Calculated properties

We ran DFT (PBEsol) on CdZn2S2Te (P3m1, no. 156) (remark: without LO-TO splitting) and found that its top optical phonon is 319 cm⁻¹.

When MgBe2SeS2 (Cc, no. 9) is calculated with DFT (PBEsol), the energy of formation is -1.07 eV per atom.

When BeInAlS4 (I-4, no. 82) is calculated with r2SCAN meta-GGA, the electron mass (in the ab plane) is 0.27 m_e and the electron mass (along c) is 0.47 m_e.

We ran r2SCAN+rVV10 on PbThCl6 (R-3, no. 148) and found that its energy above hull is 73 meV/atom, its cohesive energy is 4.26 eV/atom, its density is 4.38 g/cm³ and its formation energy with spin-orbit coupling is -2.053 eV/atom.

We ran r2SCAN+rVV10 on K2CdGeTe4 (I-42m) and found that its field gradient Vzz (K) is 1.54 ×10²¹ V/m², its field gradient's asymmetry (K) is 0.60, its quadrupole coupling size (K) is 2.24 MHz, its highest NQR line (K) is 1.19 MHz, its field gradient Vzz (Cd) is -3.60 ×10²¹ V/m² and its field gradient's asymmetry (Cd) is 0.00.

We ran r2SCAN meta-GGA on Sr2Bi2O5 (Pnma, no. 62) and found that its percent change of axes for 1 percent of volume (a) is 0.59, its percent change of axes for 1 percent of volume (b) is 0.12 and its percent change of axes for 1 percent of volume (c) is 0.29.

When Fe2Co (Cmmm) is calculated with r2SCAN meta-GGA, the shear modulus is 113 GPa, the Young's modulus is 285 GPa, the Poisson ratio is 0.26, the density is 8.27 g/cm³, the hydrostatic bulk modulus is 199 GPa and the universal anisotropy index is 0.44.

We ran r2SCAN meta-GGA on LuIn2 (P6/mmm, no. 191) and found that its lowest optical phonon at the zone centre (negative if imaginary) is 34.35 cm⁻¹.

We ran r2SCAN+rVV10 with HSE06 band edges on Se_I in Ba3S4I2 (C2/c, no. 15) and found that its zero phonon line (electron capture at charge 0) is 2.40 eV, its relaxation energy (electron capture at charge 0) is 0.57 eV, its mean phonon energy (electron capture at charge 0) is 16 meV, its lower bound on the Huang Rhys factor (electron capture at charge 0) is 36.5, its classical barrier to nonradiative capture (electron capture at charge 0) is 1.48 eV and its emission peak if radiative (electron capture at charge 0) is 1.83 eV.

When Sc3PoI7 (P3m1, no. 156) is calculated with r2SCAN+rVV10, the mean Bader charge (Sc) is 1.75 e, the mean Bader charge (Po) is -0.88 e and the mean Bader charge (I) is -0.62 e.

When Ti2W (P-3m1, no. 164) is calculated with r2SCAN meta-GGA, the absorption of a small sphere in water (400 to 700 nm) is 15 μm²/μm³ and the absorption of a small sphere in water (700 to 1350 nm) is 4.2 μm²/μm³.

We ran r2SCAN with spin–orbit coupling on holes in ordered Ba0.8Ca0.2F2 (I4/m, no. 87) (remark: The holes are so heavy that they may hop rather than move in bands, which the calculation assumes) and found that its Seebeck coefficient at 900 K (doping 1e+18 per cm³) is 914 μV/K, its Seebeck coefficient at 900 K (doping 1e+19 per cm³) is 717 μV/K, its Seebeck coefficient at 900 K (doping 1e+20 per cm³) is 518 μV/K and its Seebeck coefficient at 900 K (doping 1e+21 per cm³) is 320 μV/K.